Computed values

r2SCAN run on TiCo4Ga5 (space group P4/mmm) finished: energy of formation = -0.25 eV/atom